Computed values

- InSbP2O8 [C2/m]: mBJ (remark: doubtful) directionally averaged hole effective mass (harmonic mean) 5.091 m_e